First-principles data

[HSE06 hybrid DFT] potassium niobium oxide (KNbO2) in P63/mmc, No. 194: unit-cell volume (8 atoms) = 100.2 Å³, volume per atom = 12.52 Å³
[vdW-DF3-opt2] zinc-blende GaN: conventional cell volume (Z = 4) = 92.54 Å³
[HSE06 hybrid DFT] Ca2IrRhZn4 intermetallic in Amm2, No. 38: unit cell volume (16 atoms) = 312.6 Å³
[AM05] zirconium selenide (ZrSe2) in P21/m, No. 11: cell volume = 136.0 Å³, number of atoms in the cell = 6
[r2SCAN meta-GGA] CsCu3O2 in P-3m1: unit-cell volume = 126.2 Å³, number of formula units Z = 1, volume per atom = 21.03 Å³
[r2SCAN meta-GGA] sodium silver titanium chloride (Na2AgTiCl6) in P-31c, No. 163: unit cell volume = 489.6 Å³, number of formula units Z = 2
[r2SCAN meta-GGA] zinc tin telluride (Zn3SnTe4) in I-42m, No. 121: volume of the conventional unit cell (Z = 2) = 519.0 Å³
[PET-OMat-S+D3(BJ) (machine-learned potential)] C6N4 in P-43m, No. 215: unit cell volume (Z = 2) = 128.8 Å³
[r2SCAN meta-GGA] potassium sodium cadmium oxide (KNaCdO2) in C2/m, No. 12: conventional cell volume = 357.4 Å³, number of formula units Z = 4, volume per atom = 17.87 Å³
[MACE-MPA-0 (machine-learned potential)] Cr4Ga intermetallic in I4/m, No. 87: cell volume V = 123.5 Å³, number of formula units Z = 2
[r2SCAN meta-GGA] YCrAl11 intermetallic in C2/m, No. 12: unit-cell volume (26 atoms) = 435.0 Å³, volume per atom = 16.73 Å³
[DFT (PBE)] MoW in Cmmm: unit cell volume = 63.88 Å³, number of atoms in the cell = 4
[r2SCAN+U] Ni3O4 in Fd-3m: volume of the conventional unit cell (Z = 8) = 545.4 Å³, volume per atom = 9.740 Å³
[HISS] Hg3Zn2STe4 in R3m, No. 160: conventional cell volume (hexagonal axes) = 909.2 Å³, number of formula units Z = 3
[r2SCAN meta-GGA] Ba2CoNi4Si4 in C2/m: conventional cell volume = 401.5 Å³, number of atoms in the cell = 22
[r2SCAN+rVV10] HgO in C2/c: unit cell volume = 128.5 Å³, number of atoms in the cell = 8, volume per atom = 16.06 Å³
[r2SCAN+rVV10] cobalt rhodium zirconium telluride (CoRhZrTe6) in Pm, No. 6: unit cell volume = 1836 Å³, number of formula units Z = 8
[PET-OMAD-S (machine-learned potential)] tetragonal BaTiO3 in P4mm, No. 99: conventional cell volume = 63.68 Å³, number of formula units Z = 1
[r2SCAN+D3(BJ)-ATM] Cu5Ge in R32: unit-cell volume (hexagonal axes, 18 atoms) = 213.6 Å³
[DFT (PBEsol)] Pb3Zn3Se4Te2 in P3m1, No. 156: unit cell volume = 377.4 Å³, number of formula units Z = 1, volume per atom = 31.45 Å³
[DFT (PBEsol)] indium gallium aluminum phosphide (In3GaAlP5) in Cm, No. 8: unit cell volume = 463.8 Å³, number of formula units Z = 2
[PET-OMat-S (machine-learned potential)] hafnium vanadium titanium nitride (Hf2VTiN4) in Cmmm, No. 65: cell volume V = 170.5 Å³, number of formula units Z = 2, volume per atom = 10.65 Å³
[r2SCAN meta-GGA] zinc cobalt oxide (ZnCo3O4) in Pmn21, No. 31: unit cell volume = 186.7 Å³, number of atoms in the cell = 16
[HSE06 hybrid DFT] Rb2CO3 in P21/c, No. 14: unit cell volume (Z = 4) = 449.8 Å³, volume per atom = 18.74 Å³